Simulation summary

AgTaO3/YScO3 heterostructure, coherently strained to (001)-oriented YScO3 | a dielectric-dependent hybrid + SOC | ΔE_v (first layer relative to the second layer) 0.640 eV | theoretical bandgap of the first layer 3.304 eV | theoretical bandgap of the second layer 6.718 eV
In0.125Ga0.875N/GaN heterostructure, coherently strained to (10−10)-oriented Al0.375Ga0.625N | HSE06 + SOC (remark: this method failed a lab check: barrier for holes) | ΔE_v (first layer relative to the second layer) 0.136 eV
In0.0625Al0.125Ga0.8125N/AlN on GaN(0001) | HSE06 + SOC (remark: this method failed a lab check: barrier for holes) | ΔE_v (first layer relative to the second layer) 0.512 eV
InAs/CdSe heterostructure, coherently strained to (110)-oriented InAs | HSE06 + SOC | ΔE_v (first layer relative to the second layer) 0.800 eV | theoretical bandgap of the first layer 0.300 eV | theoretical bandgap of the second layer 1.382 eV
KNbO3/PbHfO3 heterostructure, coherently strained to (001)-oriented SrHf0.5Ti0.5O3 | a dielectric-dependent hybrid + SOC | ΔE_v (first layer relative to the second layer) -0.695 eV | theoretical bandgap of the first layer 2.889 eV | theoretical bandgap of the second layer 3.058 eV
β-Al0.5In0.25Ga1.25O3/β-Al0.25Ga1.75O3 heterostructure, coherently strained to (001)-oriented β-In0.25Ga1.75O3 | a dielectric-dependent hybrid + SOC (remark: this method failed a lab check: barrier for holes) | ΔE_v (first layer relative to the second layer) 0.033 eV
In0.75Ga0.25P/Cd0.0625Mg0.9375Se heterostructure, coherently strained to (110)-oriented GaAs0.625Sb0.375 | HSE06 + SOC | ΔE_v (first layer relative to the second layer) 1.261 eV | theoretical bandgap of the first layer 1.439 eV | theoretical bandgap of the second layer 3.325 eV
Al0.375Ga0.625N/Al0.1875Ga0.8125N heterostructure, coherently strained to (0001)-oriented GaN | HSE06 + SOC (remark: this method failed a lab check: barrier for holes) | ΔE_v (first layer relative to the second layer) -0.0890 eV
BaTiO3/KTaO3 on Sr0.5Pb0.5Zr0.25Sn0.75O3(001) | a dielectric-dependent hybrid + SOC | ΔE_v (first layer relative to the second layer) 0.299 eV | theoretical bandgap of the first layer 3.060 eV | theoretical bandgap of the second layer 3.598 eV
Mg0.125Cd0.25Zn0.625O/ZnO on ZnO(0001) | HSE06 + SOC (remark: this method failed a lab check: barrier for holes) | ΔE_v (first layer relative to the second layer) 0.029 eV
β-In0.25Ga1.75O3/β-Al0.75In0.25GaO3 heterostructure, coherently strained to (001)-oriented β-Ga2O3 | a dielectric-dependent hybrid + SOC (remark: this method failed a lab check: barrier for holes) | ΔE_v (first layer relative to the second layer) 0.036 eV
GaSb/In0.0625Al0.9375P0.1875Sb0.8125 on GaSb(110) | HSE06 + SOC | ΔE_v (first layer relative to the second layer) 0.551 eV | theoretical bandgap of the first layer 0.593 eV | theoretical bandgap of the second layer 1.388 eV